Computed values

Compound & Space group & Functional & Remark & Total moment μ_tot [μB per formula unit] \\
\hline
WO2F & C2/c & r2SCAN+U & - & 0.00 \\
Ba3TeO6 & P2_1/c & r²SCAN & - & 0.00 \\
Sr2Mn3As2O2 & I-4m2 & HSE & another spin order may be lower & 4.97 \\
Cr2SiO4 & Fddd & r2SCANh & - & 0.00 \\
MnHg3Se4 & P-43m & DFT-LDA & other calculations of this phase find no net moment & 4.91 \\
Rb2BeI4 & P2_1/m & r2SCAN+rVV10 & - & 0.00 \\
CdMnZnSe3 & Imm2 & AM05 & not the ground state & 5.00 \\
Cs3Cu2F7 & I4/mmm & r2SCAN+U & - & 0.00 \\
NaCa4F10 & C2/m & r²SCAN & - & 1.00 \\
Fe6PtGe & P4/mmm & GGA-PBEsol & another spin order may be lower & 13.71 \\
Ca2MnIr3 & R-3m & r²SCAN & - & 0.00 \\
LiF & Fm-3m & r²SCAN & - & 0.00 \\
FeCo5 & P-62m & GGA-PBEsol & - & 10.19 \\
CoAu5 & Cmmm & WC & not the ground state & 1.76 \\
ZnCuIn4O8 & F-43m & GGA-PBE & another spin order may be lower & 1.00 \\
BiGaO2(CO3) & P2_1/c & r2SCAN+rVV10 & - & 0.00 \\
IrO2 & P42/mnm & B3LYP & - & 0.25 \\
MnS & P-3m1 & r2SCAN+rVV10 & - & 0.00 \\
KMnCl3 & P4/mbm & TPSS & not the ground state & 5.0 \\
CeCu2Al7 & Cmmm & GGA-PBE & - & 0.00 \\
Nb6Si4H & Pm & r²SCAN & - & 0.00 \\
B1 CrN & - & GGA-PBEsol & not the ground state & 1.94 \\
NaFeCoAs2 & P4/nmm & r²SCAN & - & 0.36 \\
CuAlSi2TeS5 & P2 & r²SCAN & - & 0.00 \\
Li4Ni(AsO4)2 & P2_1/c & r2SCAN+U & the magnetic order is undecided & 2.00 \\
Hf2Nb3 & I4/mmm & GGA-PBE & - & 0.00 \\
VNi6Zn & P4/mmm & r²SCAN & - & 0.55 \\
IrPt2Ni & Pmmm & MN15-L & - & 0.17 \\
Ba2NiF6 & P-3m1 & WC & other calculations of this phase find no net moment & 2.00 \\
LiCa2NiN2 & Pmmm & r2SCAN+rVV10 & - & 0.00 \\
MnNi2 & Pnma & r²SCAN & the magnetic order is undecided & 5.06 \\
MnFeCo & I4mm & vdW-DF-cx & doubtful & 0.85 \\